First-principles data

r2SCAN predicts that Ag2Cd (R-3m, No. 166) (on the lattice of Ag2In) has a density of states within about 0.2 eV of the Fermi energy of 0.283 states/eV per atom, an orientationally averaged unscreened plasma frequency of 8.327 eV, an unscreened plasma energy in the basal plane of 8.091 eV, a Drude plasma frequency for light polarized along c of 8.779 eV, a directionally averaged resistivity–mean free path product of 10.09 10⁻¹⁶ Ω m² and an in-plane ρλ product of 10.38 10⁻¹⁶ Ω m².
PBE predicts that ZrWC (P3m1, No. 156) (on the lattice of TiWC) has a density of states within about 0.2 eV of the Fermi energy of 0.621 states/eV per atom and a mean Fermi speed of 2.540 10⁵ m/s.
PBE gives WIr2Al (P4/mmm) a density of states within about 0.2 eV of the Fermi energy of 0.257 states/eV per atom and a mean Fermi speed of 7.494 10⁵ m/s.
LDA (VWN) gives hexagonal MoP a density of states within about 0.2 eV of the Fermi energy of 0.386 states/eV per atom, a mean Fermi speed of 6.272 10⁵ m/s, an orientationally averaged unscreened plasma frequency of 5.575 eV, an unscreened plasma energy in the basal plane of 5.275 eV, a Drude plasma frequency for light polarized along c of 6.130 eV and a directionally averaged resistivity–mean free path product of 10.89 10⁻¹⁶ Ω m².
PBEsol predicts that hcp Zn (P63/mmc, No. 194) (+3.6% uniaxial strain along [11-20]) has a density of states within about 0.2 eV of the Fermi energy of 0.239 states/eV per atom, a mean Fermi speed of 12.51 10⁵ m/s, an orientationally averaged unscreened plasma frequency of 9.524 eV and a directionally averaged resistivity–mean free path product of 8.093 10⁻¹⁶ Ω m². In experiments on unstrained Zn (P63/mmc), the plasma energy is 10 eV.
PBEsol predicts that ZrWN (P3m1, No. 156) has a density of states within about 0.2 eV of the Fermi energy of 0.312 states/eV per atom, a mean Fermi speed of 6.296 10⁵ m/s, an arithmetic mean of the Voigt and Reuss shear moduli of 125.2 GPa, an isotropic Young's modulus in the Voigt–Reuss–Hill (VRH) scheme of 321.3 GPa, a second-order elastic constant C11 of 430.4 GPa and a second-order elastic constant C12 of 110.7 GPa.
optB88-vdW predicts that LaAgSb2 (P4/nmm, No. 129) (remark: doubtful) has a density of states within about 0.2 eV of the Fermi energy of 0.300 states/eV per atom.
LDA gives TiWRuIr (P4mm, No. 99) a density of states within about 0.2 eV of the Fermi energy of 0.981 states/eV per atom and a mean Fermi speed of 2.803 10⁵ m/s.